First-principles data

Q: What does MACE-MPA-0 (machine-learned potential) give for B2 Ga1 N2 P1 (space group P3m1, trigonal)?
A: The bulk modulus is 183 GPa.

Task: estimate the a calculation of effective masses (r2SCAN on HSE06's structure, without spin-orbit coupling) result for As1 Br1 In2 Se1 (space group Pmn2_1, orthorhombic).
Answer: mean hole mass 0.37 mₑ, density-of-states mass of the electrons 0.22 mₑ, electron mass in the lightest direction 0.13 mₑ, electron mass in the heaviest direction 0.42 mₑ, electrons' distance to the next band at their edge 1.21 eV and density-of-states mass of the holes 1.03 mₑ

Q: What does optB86b-vdW give for As2 K2 Pt1 (space group Cmmm, orthorhombic)?
A: The density is 5.17 g/cm³ and the states at Fermi level is 0.682 per eV per atom.

Task: estimate the r2SCAN+U result for layered perovskite BaSmCo2O5 (space group P4/mmm, tetragonal).
Answer: energy of formation -2.4 eV/atom

Q: What does vdW-DF-C09 give for Ag2 Ba1 S2 (space group P-3m1, trigonal)?
A: The energy of formation is -1.1 eV/atom.

Task: estimate the r²SCAN result for Li1 Mg1 N1 (space group Pnma, orthorhombic).
Answer: quadrupole resonance frequency of ⁷Li 0.082 MHz and quadrupole coupling of ⁷Li 0.163 MHz

Task: estimate the rev-vdW-DF2 result for LaPb3Te4 (space group Pm-3m) (remark: doubtful).
Answer: density of states within about 0.4 eV of the Fermi level 0.479 states/eV per atom and energy of mixing from LaTe and PbTe in the Fm-3m structure 36.91 meV/atom

Task: estimate the r2SCAN+rVV10 result for TlAgSe (space group P4/nmm).
Answer: density-of-states mass of the electrons 0.45 mₑ, electron mass in the lightest direction 0.14 mₑ, electron mass in the heaviest direction 0.29 mₑ, electrons' distance to the next band at their edge 2.18 eV, density-of-states mass of the holes 3.66 mₑ and hole mass in the lightest direction 0.40 mₑ

Q: What does PET-OMAD-S (machine-learned potential) give for WVN2 (space group P-6m2)?
A: The bulk modulus is 337 GPa.

Q: What does GGA-PBEsol give for pyrite-type OsS2 (space group Pa-3, cubic)?
A: The density is 9.577 g/cm³, the mean distance to the nearest neighbour is 2.280 Å, the lattice constant a is 5.608 Å and the mean distance from the Os site to its 6 nearest neighbours is 2.342 Å.
In the lab, it shows a density of 9.59 g/cm³ (erlichmanite (pyrite type), calculated from X-ray cell) and a = 5.63 Å (C2 (pyrite type), diffraction).

Task: estimate the r²SCAN result for Cu2SiSe3 (space group Imm2).
Answer: density 5.24 g/cm³, energy above competing phases 25 meV/atom and cohesive energy 3.69 eV/atom
In experiments on Cu2SiSe3 (β, monoclinic, Cc), the density is 5.15 g/cm³.

Q: What does PBE+D3(BJ) give for a nanosheet of S2 Se2 Sn1 V1 (space group Pm, monoclinic) (2-layer slab)?
A: The cleavage energy is 0.5 J/m2.

Q: What does PW91 give for Zr4CN3 (space group P4/mmm)?
A: The density of states within about 0.2 eV of the Fermi level is 0.324 states/eV per atom.

Q: What does r²SCAN give for Ba2 O6 Sm1 Ta1 (space group C2/m, monoclinic)?
A: The density is 7.48 g/cm³ and the energy above competing phases is -61 meV/atom.

Task: estimate the GGA-PBEsol result for AlIn3AsSb3 (space group Amm2) (remark: doubtful).
Answer: elastic Debye temperature 216.4 K

Q: What does r2SCAN+U give for Fe2 K1 La1 O5 (space group P4/mmm, tetragonal)?
A: The density is 5.13 g/cm³ and the energy above competing phases is 28 meV/atom.